When Sc4PtCu2Al [R-3m] is calculated with r2SCAN meta-GGA, the shortest Sc–Cu bond length is 2.73 angstrom, the shortest Sc–Pt bond length is 2.75 angstrom and the shortest Sc–Al bond length is 2.88 angstrom.

We ran r2SCAN meta-GGA on MoCr2Rh5 [No. 139] and found that its L* value is 87, its CIELAB a* is -1, its CIELAB b* is 3 and its C* is 3.

When amorphous Al2O3 with a largely disordered Zr3Cr metal gate, with 7 interfacial O atoms per nm² is calculated with r²SCAN with HSE06 band edges (remark: a learned potential made the glass; doubtful), the p-type Schottky barrier height is 5.208 eV.

We ran r2SCAN meta-GGA on PtAu2Ga2Sn2 [No. 12] and found that its shortest Pt–Ga bond length is 2.56 angstrom, its shortest Au–Ga bond length is 2.67 angstrom and its shortest Pt–Sn bond length is 2.68 angstrom.

As measured, Sc2O3 (cubic, Ia-3) has a formation enthalpy of -1909 kJ/mol. We ran AM05 on scandia (Sc2O3) [No. 12] (remark: doubtful: it includes the strain energy of another functional's geometry) and found that its heat of formation is -3.47 eV/atom.

We ran r2SCAN meta-GGA on Zr2Co2Zn [No. 127] and found that its average net Bader charge per Zr atom is 1.43 e, its average net Bader charge per Co atom is -1.15 e and its average net Bader charge per Zn atom is -0.55 e.

When holes in CaNbO2N [Pmc21] is calculated with HSE06 + spin-orbit coupling, the peak τ-scaled power factor σS²/τ at 300 K is 15 ×10¹⁰ W/(m K² s), the peak τ-scaled power factor σS²/τ at 600 K is 36 ×10¹⁰ W/(m K² s) and the peak τ-scaled power factor σS²/τ at 900 K is 51 ×10¹⁰ W/(m K² s).

We ran r2SCAN meta-GGA on Sr3PdIn3Ge2 [No. 189] and found that its real permittivity ε′ at 633 nm is -2.9 and its ε″(633 nm) is 26.

We ran r2SCAN meta-GGA on lithium dititanate (Li2Ti2O5) [No. 12] and found that its n(Ti 3d) per atom summed over filled states is 2.0, its occupied Ti 3d band center relative to the valence band maximum is -2.60 eV, its n(O 2p) per atom summed over filled states is 5.0 and its occupied O 2p band center relative to the valence band maximum is -1.90 eV.

We ran r2SCAN meta-GGA on Hf4Mn2In5 [P2/m] and found that its bulk modulus K is 92 GPa.

When a Mg-on-Sc substitution in SrCuScS3 [No. 63] is calculated with HSE06 hybrid DFT, the transition level ε(0/-) measured from the VBM is 0.03 eV and the transition level ε(0/-) measured down from the CBM is 1.86 eV.

We ran r2SCAN meta-GGA on Th2BeC2 [No. 139] and found that its real permittivity ε′ at 633 nm is -1.5 and its ε″(633 nm) is 9.9.

When MnCrI4 [No. 12] is calculated with r²SCAN+U+rVV10, the effective hole mass parallel to b is 0.39 m_0, the hole eff. mass (3° from a) is 1.8 m_0 and the effective mass of holes at 3° to the ab-plane normal is 12 m_0.

We ran r2SCAN meta-GGA on HfRhPt6 [No. 123] and found that its plasma energy is 4.51 eV, its rms band velocity at the Fermi level is 3.78 ×10⁵ m/s, its λ × ρ_0 is 10.7 ×10⁻¹⁶ Ω m², its lowest plasma frequency ω_p is 4.30 eV, its largest intraband plasma frequency is 4.61 eV and its product of resistivity and electron mean free path along the most favourable axis is 10.5 ×10⁻¹⁶ Ω m².

We ran r2SCAN meta-GGA on Hf8C4ON3 [No. 166] (remark: metallic, and in good metals electrons carry most of the heat) and found that its K/μ is 1.39, its speed of longitudinal sound waves is 6.15 km s⁻¹, its sound velocity v_T (shear mode) is 3.73 km s⁻¹, its average speed of sound is 4.12 km s⁻¹, its Θ_D is 534 K and its minimum lattice thermal conductivity κ_min is 1.4 W/(m·K).

When In on the Zn site in Ag2ZnIn2S5 [No. 8] (Δμ at the growth limit of lowest defect ΔH_f) is calculated with r²SCAN with HSE06 band edges, the defect formation energy at mid-gap is 0.01 eV.

When LaPdAs [P-6m2] is calculated with GGA-PBEsol, the density of electronic states g(E) within roughly 0.2 eV on either side of the Fermi level is 0.317 states/eV per atom, the mean magnitude of the group velocity on the Fermi surface is 3.446 10⁵ m/s, the G_H is 43.24 GPa, the Hill-averaged Young's modulus is 113.8 GPa, the elastic stiffness constant C11 is 194.5 GPa and the elastic stiffness constant C12 is 109.5 GPa.

We ran r²SCAN + spin-orbit coupling on alpha-germanium selenide [No. 62] (remark: The undoped crystal's own electrons and holes change the coefficient by 10 μV/K or more up to 10¹⁸ per cm³ at 900 K, and the second set's often at heavier doping and lower temperature too. Those values hang on the gap, and on giving electrons and holes the same relaxation time. r2SCAN usually makes a gap too narrow. HSE06 gives these bands a gap of 1.34 eV) and found that its undoped Seebeck coefficient α at 600 K (scattering rate ∝ DOS) is -739 μV K⁻¹ and its undoped Seebeck coefficient α at 900 K (scattering rate ∝ DOS) is -470 μV K⁻¹.

When Na2ZnSnS4 [No. 7] is calculated with r2SCAN meta-GGA, the heat of formation is -0.99 eV/atom.

We ran HSEsol on the (100) surface of Ba2As [No. 139] (4.9 Å thin film) and found that its density of electronic states g(E) within roughly 0.2 eV on either side of the Fermi level is 1.104 states/eV per atom.

We ran r²SCAN+rVV10 on Sr3YTe4 [Cmmm] and found that its width of the hyperbolic frequency range is 0.00 eV and its avg. Im ε_inter for λ from 800 to 2500 nm is 0.89.

We ran r2SCAN meta-GGA on YFe2In [Pmma] and found that its D(E_F) is 0.61 per eV per atom.

We ran r²SCAN+rVV10 on La2MgN [No. 160] and found that its unscreened free-electron (Drude) plasma energy is 2.62 eV, its lowest principal unscreened plasma frequency is 1.65 eV, its energy of the lowest plasmon mode is 11.66 eV, its plasmonic figure of merit −ε′/ε″ at 633 nm is 0.57, its solar energy absorption of an opaque layer is 41 % and its visible transmittance T_vis at a film thickness of 10 nm is 45 %.

We ran r²SCAN with HSE06 band edges on a Fe-on-Sr substitution in cubic perovskite STO (Δμ at the growth limit of lowest defect ΔH_f) (remark: The perfect crystal gains by a distortion that a defect or a carrier set off in another calculation, so it is probably unstable at 0 K, and these numbers are for the undistorted form) and found that its charge-state 0 formation energy (E_F at the VB maximum) is 1.45 eV and its charge-state -1 formation energy (E_F at the VB maximum) is 4.59 eV.

We ran r²SCAN+rVV10 with HSE06 band edges on a vacant Mg site in MgCd4Se5 [No. 82] (Δμ at the growth limit of lowest defect ΔH_f) (remark: further charges may be stable) and found that its charge-state +4 formation energy (E_F at the VB maximum) is 1.81 eV, its charge-state +3 formation energy (E_F at the VB maximum) is 1.37 eV, its charge-state +2 formation energy (E_F at the VB maximum) is 1.32 eV, its charge-state 0 formation energy (E_F at the VB maximum) is 2.33 eV, its charge-state -1 formation energy (E_F at the VB maximum) is 2.79 eV and its charge-state -2 formation energy (E_F at the VB maximum) is 3.84 eV.

We ran r²SCAN shifted to the HSE06 gap on Li4Sm3YSe8 [R-3m] and found that its long-wavelength limit of the optical refractive index n_∞ is 2.49, its high-frequency dielectric constant is 6.20, its refractive index at 589 nm is 2.68, its static electronic birefringence is 0.108, its birefringence Δn at 589 nm is 0.146 and its threshold energy for direct absorption of 1 per micrometer is 3.24 eV.

We ran r²SCAN+SOC on HfTi3P2 [No. 107] and found that its heat of formation is -1.17 eV/atom.

We ran r2SCAN meta-GGA on MnPt9Al2 [No. 123] and found that its resistivity × MFP, worst axis is 13.4 ×10⁻¹⁶ Ω m² and its degree of transport spin polarisation is 11 %.

When the 151Eu Mössbauer effect in Eu3(BH4)3(BO3) [No. 36] is calculated with r2SCAN meta-GGA, the average isomer shift relative to EuF3 is -13.9 mm/s.

When Y on the vanadium site in wakefieldite (yttrium orthovanadate) is calculated with HSE06 hybrid DFT, the transition level ε(4+/2+) measured from the VBM is 0.90 eV, the transition level ε(4+/2+) measured down from the CBM is 3.67 eV, the transition level ε(2+/+) measured from the VBM is 1.46 eV and the transition level ε(2+/+) measured down from the CBM is 3.11 eV.

When CaMg2In3 [No. 194] is calculated with r2SCAN meta-GGA, the shear modulus G is 10.8 GPa, the E is 29.7 GPa, the Poisson's coefficient ν is 0.38, the calculated density is 4.76 g/cm³, the bulk modulus under hydrostatic loading is 39.9 GPa and the universal anisotropy index (5G_V/G_R + K_V/K_R − 6) is 1.8.

When MnFe3P4 [No. 6] is calculated with r2SCAN meta-GGA, the shortest Fe–P bond length is 2.21 angstrom and the shortest Mn–P bond length is 2.25 angstrom.